compound  symmetry  method  Sommerfeld constant [mJ/(mol K²)]
Ni4MgSb  C2/m  PBEsol+DMFT  13.170
Y3Ru4Sb  R-3m  PBEsol+DMFT  10.720